First-principles data

## KLiCdSe2 (potassium lithium cadmium selenide) (P3m1)
r²SCAN results
enthalpy of formation: -1.20 eV/atom

## delta-Ni2Al3
TM results
enthalpy of formation: -0.56 eV/atom
lab value: formation enthalpy -282.42 kJ/mol (298 K)

## ScCoF6 (scandium cobalt fluoride) (R-3)
LDA results
remark: doubtful: it includes the strain energy of another functional's geometry
enthalpy of formation: -3.08 eV/atom

## ZnPt3O6 (Cmmm)
r2SCAN+rVV10 results
enthalpy of formation: -0.89 eV/atom

## Sc3Sb2Te (P-3m1)
HSE results
enthalpy of formation: -1.21 eV/atom

## HfSc3Ti4P4 (hafnium scandium titanium phosphide) (I4mm)
r²SCAN results
enthalpy of formation: -1.25 eV/atom

## CdAlSbTe (R3m)
HSE results
enthalpy of formation: -0.41 eV/atom

## intermetallic TiRhAl2 (P-6m2)
WC results
enthalpy of formation: -0.52 eV/atom

## intermetallic TiPd7 (I4/mmm)
r²SCAN results
enthalpy of formation: -0.38 eV/atom

## intermetallic VOs (Pm-3m)
MS-B86bl results
enthalpy of formation: -0.27 eV/atom

## Ta5WMo4 (P4/mmm)
r²SCAN results
enthalpy of formation: -0.17 eV/atom

## intermetallic Nb4Cr5MnFe2 (Amm2)
r²SCAN results
enthalpy of formation: 0.12 eV/atom

## Sn4AsI5 (C2/m)
PET-OMat-S (machine-learned potential) results
enthalpy of formation: -0.47 eV/atom

## K2BaNp2S7 (potassium barium neptunium sulfide) (I4/mmm)
r2SCAN+rVV10 results
enthalpy of formation: -1.66 eV/atom

## CsTlCaO3 (cesium thallium calcium oxide) (C2/c)
r²SCAN results
enthalpy of formation: -1.78 eV/atom

## intermetallic YZn4Ag (F-43m)
MS2 results
enthalpy of formation: -0.22 eV/atom

## In4AlPSb4 (I-4m2)
r²SCAN results
enthalpy of formation: -0.25 eV/atom

## Zr2CuB2 (zirconium copper boride) (Cmmm)
PET-OMAD-S (machine-learned potential) results
enthalpy of formation: -0.68 eV/atom

## Rb4CuCo2O7 (P-1)
r2SCAN+U results
enthalpy of formation: -1.28 eV/atom

## intermetallic MnAu4 (I4/m)
BEEF-vdW results
enthalpy of formation: -0.09 eV/atom

## Co4ZrTiSi4 (Pmmn), 2 + 2 superlattice
BEEF-vdW results
enthalpy of formation: -0.67 eV/atom

## Nd3ErO6 (neodymium erbium oxide) (R-3)
r²SCAN results
enthalpy of formation: -3.72 eV/atom

## C6H10N2S2 (C2/c)
r2SCAN+rVV10 results
enthalpy of formation: -0.06 eV/atom

## MgCdSi2As4 (I-4)
PET-OMAD-S (machine-learned potential) results
enthalpy of formation: -0.19 eV/atom

## La1.75Gd0.25O3 (Ia-3), random alloy
r²SCAN results
enthalpy of formation: -3.68 eV/atom

## ThRe2SiC (Cmcm)
r²SCAN results
enthalpy of formation: -0.53 eV/atom

## YInGe2O7 (C2)
MS1 results
enthalpy of formation: -2.26 eV/atom

## Be2(BO3)(OH)·H2O (P1)
r2SCAN+rVV10 results
enthalpy of formation: -2.16 eV/atom

## La4Si2O (I4/mmm)
BEEF-vdW results
remark: doubtful: it includes the strain energy of another functional's geometry
enthalpy of formation: -1.19 eV/atom

## TlAsSe2 (P21/c)
r2SCAN+D4 results
enthalpy of formation: -0.29 eV/atom

## intermetallic ZrPtAg (I4mm)
r²SCAN results
enthalpy of formation: -0.69 eV/atom

## Al4SbAs3 (P-43m)
HSEsol results
enthalpy of formation: -0.49 eV/atom